Computed values

| Crystal | Symmetry | System | experiment | Method | Remark | Result |
|---|---|---|---|---|---|---|
| trigonal nickel gold tin antimonide NiAuSnSb(112̄0) surface | P3m1, #156 | slab thickness = 6.2 Å | - | PBEsol+DMFT | - | γ 6.348 mJ/(mol K²) |
| Ca5Y3Se8 | R-3m | - | - | r2SCAN+rVV10 | - | distance to the convex hull 15 meV atom⁻¹; cohesive energy per atom 5.07 eV per atom; electronic density of states at the Fermi level N(EF) 0.33 per eV per atom; unrenormalized Sommerfeld coefficient γ0 12.6 mJ/(mol K²); ρ_calc 4.62 g/cc |
| amorphous C57H25Si18 at 2.700 g/cm³ | - | - | - | r2SCAN+rVV10 | a learned potential made the glass; the glass is under strong stress | S_vib at room temperature 0.771 k_B per atom; phonon zero-point energy 181 meV atom⁻¹ |
| orthorhombic intermetallic CaCu₆Ga₆ | Immm, #71 | - | - | r2SCAN | - | distance to the convex hull 0.0 meV atom⁻¹; cohesive energy per atom 3.51 eV per atom; electronic density of states at the Fermi level N(EF) 0.29 per eV per atom; unrenormalized Sommerfeld coefficient γ0 9.0 mJ/(mol K²); ρ_calc 7.46 g/cc |
| monoclinic intermetallic AuIn₂ | P2₁/m, #11 | - | AuIn2 (Fm-3m): Sommerfeld coefficient 3.15 mJ/(mol K²), density 10.3 g/cm³, formation enthalpy -18 kcal/mol (298.15 K) | r2SCAN | - | distance to the convex hull 114 meV atom⁻¹; cohesive energy per atom 2.94 eV per atom; electronic density of states at the Fermi level N(EF) 0.38 per eV per atom; unrenormalized Sommerfeld coefficient γ0 2.73 mJ/(mol K²); ρ_calc 10.5 g/cc; ΔHf (incl. SOC) -0.206 eV per atom |
| CdCN2 | C2/m | - | - | PBEsol | - | mean linear expansion coefficient α at room temperature 10.26 ppm/K; Grüneisen parameter at room temperature 1.255; Cp at room temperature 70.76 J/(mol K); S at 298.15 K 84.52 J/(mol K) |
| Sc2FeCuCo4C2 | I4/mmm | at 4 GPa | - | PBEsol+DMFT | - | γ 21.93 mJ/(mol K²) |
| tetragonal intermetallic SrAg₂Zn₂ | I4/mmm, #139 | - | - | r2SCAN | - | distance to the convex hull 36 meV atom⁻¹; cohesive energy per atom 2.31 eV per atom; electronic density of states at the Fermi level N(EF) 0.45 per eV per atom; unrenormalized Sommerfeld coefficient γ0 5.25 mJ/(mol K²); ρ_calc 6.67 g/cc |
| orthorhombic indium aluminum nitride InAl₂N₃ | Cmc2₁, #36 | - | - | PBEsol | - | lowest zone-centre optic mode frequency (negative when imaginary) 126.2 1/cm; mean linear expansion coefficient α at room temperature 3.465 ppm/K; Grüneisen parameter at room temperature 0.795; Cp at room temperature 100.80 J/(mol K); S at 298.15 K 84.90 J/(mol K) |
| monoclinic intermetallic Ca₂CoGa₂ | C2/m, #12 | - | - | r2SCAN | - | distance to the convex hull 99 meV atom⁻¹; cohesive energy per atom 3.24 eV per atom; electronic density of states at the Fermi level N(EF) 0.49 per eV per atom; unrenormalized Sommerfeld coefficient γ0 5.80 mJ/(mol K²); ρ_calc 4.25 g/cc |
| cubic intermetallic TiFe₂Ga | Fm3̄m, #225 | - | - | PBEsol+DMFT | - | γ 22.740 mJ/(mol K²) |
| orthorhombic cobalt carbide Co₂C | Pbcn, #60 | same cell size and shape as Co₂N | - | PBEsol+DMFT | - | γ 11.004 mJ/(mol K²) |